Simulation summary

## CaGa3La2 (space group P4/mmm, #123)
BEEF-vdW results
frequency of the lowest Γ-point optical mode (negative values denote imaginary frequencies): 83.01 cm⁻¹

## CrIr3 (space group Pm-3m, #221)
AM05 results
frequency of the lowest Γ-point optical mode (negative values denote imaginary frequencies): 128.0 cm⁻¹

## Ni4SiY (space group Cmmm, #65)
DFT (r2SCAN) results
frequency of the lowest Γ-point optical mode (negative values denote imaginary frequencies): 112.3 cm⁻¹

## AlLa2Si (space group Amm2, #38)
DFT-PBEsol results
frequency of the lowest Γ-point optical mode (negative values denote imaginary frequencies): 89.13 cm⁻¹
electron-phonon coupling strength λ: 0.577
electron mean free path at 300 K: 2.621 nm

## Ag3NaSe4Zr (space group P-43m, #215)
DFT-PBEsol results
frequency of the lowest Γ-point optical mode (negative values denote imaginary frequencies): 39.85 cm⁻¹
direction-averaged optical dielectric constant: 5.957
mean long-wavelength refractive index: 2.441
birefringence (ne − no): 0.000

## CdZn3O4 (space group Amm2)
PET-OMat-S+D3(BJ) (machine-learned potential) results
frequency of the lowest Γ-point optical mode (negative values denote imaginary frequencies): 34.83 cm⁻¹
direction-averaged lattice contribution to the thermal conductivity at 300 K: 7.139 W/(m·K)
average lattice thermal conductivity of the isotopically pure crystal at 300 K: 7.364 W/(m·K)

## Al3Bi3Cd3S2Se (space group Cm, #8)
PET-OMat-S (machine-learned potential) results
frequency of the lowest Γ-point optical mode (negative values denote imaginary frequencies): 35.71 cm⁻¹

## GaInSe4Zn (space group I-4, #82)
r2SCAN+D4 results
frequency of the lowest Γ-point optical mode (negative values denote imaginary frequencies): 70.73 cm⁻¹
direction-averaged optical dielectric constant: 6.862
mean long-wavelength refractive index: 2.620

## HfPd3 (space group Pm-3m, #221)
DFT-PBEsol results
frequency of the lowest Γ-point optical mode (negative values denote imaginary frequencies): 116.1 cm⁻¹

## IK2O6Y (space group Fm-3m, #225), +2% biaxial strain in the (001) plane
DFT-PBEsol results
frequency of the lowest Γ-point optical mode (negative values denote imaginary frequencies): 100.4 cm⁻¹

## Cu2Si (space group Immm, #71)
PET-OMat-S (machine-learned potential) results
frequency of the lowest Γ-point optical mode (negative values denote imaginary frequencies): 129.7 cm⁻¹

## CsNaCl2 (space group P4/nmm)
DFT-PBEsol results
frequency of the lowest Γ-point optical mode (negative values denote imaginary frequencies): 27.28 cm⁻¹
direction-averaged optical dielectric constant: 2.497
mean long-wavelength refractive index: 1.580
birefringence (ne − no): 0.004

## Cr2MnTa (space group F-43m, #216)
BEEF-vdW results
frequency of the lowest Γ-point optical mode (negative values denote imaginary frequencies): 221.0 cm⁻¹

## AlV3 (space group Pm-3n, #223)
DFT (r2SCAN) results
remark: doubtful
frequency of the lowest Γ-point optical mode (negative values denote imaginary frequencies): 61.60 cm⁻¹

## CsI3Tl2 (space group P-3m1, #164), on the lattice of CsK2I3
DFT-PBEsol results
frequency of the lowest Γ-point optical mode (negative values denote imaginary frequencies): 26.49 cm⁻¹

## In2Ga2AsP3 (space group P3m1)
GFN1-xTB (tight binding) results
frequency of the lowest Γ-point optical mode (negative values denote imaginary frequencies): 35.26 cm⁻¹

## Co3S4Ta (space group P-43m, #215), on the lattice of VCo3S4
DFT (r2SCAN) results
frequency of the lowest Γ-point optical mode (negative values denote imaginary frequencies): 109.1 cm⁻¹

## CaPdMn (space group Imma)
SevenNet-0 (machine-learned potential) results
remark: not the ground state
frequency of the lowest Γ-point optical mode (negative values denote imaginary frequencies): 70.87 cm⁻¹

## AlCuNiPt (space group Pmmm, #47), on the lattice of AgPtCuAl
SevenNet-l3i5 (machine-learned potential) results
frequency of the lowest Γ-point optical mode (negative values denote imaginary frequencies): 31.76 cm⁻¹

## MnN2Sn (space group I-42d, #122)
DFT (r2SCAN) results
remark: not the ground state
frequency of the lowest Γ-point optical mode (negative values denote imaginary frequencies): 144.4 cm⁻¹

## BaAg2SeTe (space group P3m1)
PET-OMAD-S (machine-learned potential) results
frequency of the lowest Γ-point optical mode (negative values denote imaginary frequencies): 36.34 cm⁻¹

## γ-Ni2O4Si, +1.6% biaxial strain in the (110) plane, other dimensions held
SevenNet-0 (machine-learned potential) results
frequency of the lowest Γ-point optical mode (negative values denote imaginary frequencies): 116.2 cm⁻¹

## BaCaGa4O8 (space group Imm2), at 15 GPa
DFT-PBEsol results
frequency of the lowest Γ-point optical mode (negative values denote imaginary frequencies): 103.6 cm⁻¹
direction-averaged optical dielectric constant: 3.727
mean long-wavelength refractive index: 1.930

## Fe5Mn (space group Amm2, #38)
PET-OMat-S (machine-learned potential) results
frequency of the lowest Γ-point optical mode (negative values denote imaginary frequencies): 151.2 cm⁻¹

## AgAs3Au4Ba2 (space group P-4m2, #115), on the lattice of Ba2AgAu4Sb3
DFT (r2SCAN) results
frequency of the lowest Γ-point optical mode (negative values denote imaginary frequencies): -36.97 cm⁻¹

## In2SSe (space group R3m, #160), on the lattice of Y2SeS
DFT (r2SCAN) results
frequency of the lowest Γ-point optical mode (negative values denote imaginary frequencies): 72.06 cm⁻¹

## Se5SnZn4 (space group I-4m2, #119)
hybrid DFT (HSE06) results
remark: doubtful: two programs disagree under PBEsol
frequency of the lowest Γ-point optical mode (negative values denote imaginary frequencies): -30.13 cm⁻¹

## Al2Ga3In3Sb8 (space group R3m, #160)
DFT (r2SCAN) results
frequency of the lowest Γ-point optical mode (negative values denote imaginary frequencies): 21.59 cm⁻¹
direction-averaged lattice contribution to the thermal conductivity at 300 K: 11.77 W/(m·K)
lattice contribution to the thermal conductivity normal to the c axis at 300 K: 13.73 W/(m·K)
c-axis phonon thermal conductivity κph at T = 300 K: 7.835 W/(m·K)
average lattice thermal conductivity of the isotopically pure crystal at 300 K: 11.91 W/(m·K)

## MgCdZn4S6 (space group P3m1)
PET-OMAD-S (machine-learned potential) results
frequency of the lowest Γ-point optical mode (negative values denote imaginary frequencies): 31.35 cm⁻¹
direction-averaged lattice contribution to the thermal conductivity at 300 K: 10.14 W/(m·K)
lattice contribution to the thermal conductivity normal to the c axis at 300 K: 11.62 W/(m·K)
c-axis phonon thermal conductivity κph at T = 300 K: 7.193 W/(m·K)
average lattice thermal conductivity of the isotopically pure crystal at 300 K: 10.64 W/(m·K)

## Mg6GeO8 (space group Fm-3m)
rigid-ion Morse (force field) results
frequency of the lowest Γ-point optical mode (negative values denote imaginary frequencies): 166.5 cm⁻¹

## GdNSn (space group P4/nmm, #129), at 1 GPa
DFT (r2SCAN) results
frequency of the lowest Γ-point optical mode (negative values denote imaginary frequencies): 31.76 cm⁻¹

## CGeZr2 (space group R3m, #160)
HISS results
frequency of the lowest Γ-point optical mode (negative values denote imaginary frequencies): 103.1 cm⁻¹